Calculated properties

r2SCAN meta-GGA run on tetragonal Rb2KScF6 finished: total magnetic moment = 0.00 μB per formula unit
r2SCAN+U run on monoclinic Ni2SiO5 in C2/m (remark: the magnetic order is undecided) finished: total spin moment = 1.00 μB/formula unit
r2SCAN meta-GGA run on orthorhombic AlGe in Pmma finished: magnetic moment per formula unit = 0.00 μB
r2SCAN meta-GGA run on rhombohedral Ba2GaSi3 in R32 finished: magnetic moment per formula unit = 0.00 μB
r2SCANh run on rhombohedral MgHgTe2 in R3m finished: net moment per formula unit = 0.00 μB
DFT-LDA run on tetragonal Ti6Mn4FeRu in I4/mmm finished: total magnetic moment = 0.00 μB/formula unit
rev-vdW-DF2 run on orthorhombic RbInTe in Pnma finished: net moment per formula unit = 0.00 μB
r2SCAN+rVV10 run on Rb2Be2O3 in C2/c finished: net magnetic moment = 0.00 μB per formula unit
r2SCAN+rVV10 run on trigonal Ca3Ga4Se4S5 in P-3m1 finished: total magnetization per formula unit = 0.00 μB
r2SCAN+rVV10 run on tetragonal AgGaGeTe4 in I-4 finished: net moment = 0.00 μB/formula unit
DFT (PBE) run on trigonal RbAu3O2 in P-3m1 finished: total magnetic moment = 0.00 μB per formula unit
r2SCAN meta-GGA run on orthorhombic GdAuZn2 in Cmcm finished: net moment per formula unit = 7.65 μB
DFT (PBE) run on orthorhombic Pr2O2(CO3) in Ama2 (remark: 4f moments left out) finished: total magnetic moment = 0.00 μB/formula unit
r2SCAN+rVV10 run on tetragonal Tl2HgSnSe4 in I-42m finished: total magnetic moment = 0.00 μB per formula unit
r2SCAN meta-GGA run on tetragonal Gd2SiWO8 in I-4 (remark: another spin order may be lower) finished: total spin moment = 14.00 μB per formula unit
r2SCAN+rVV10 run on Heusler Ni2ZrIn in Fm-3m finished: total spin moment = 0.00 μB per formula unit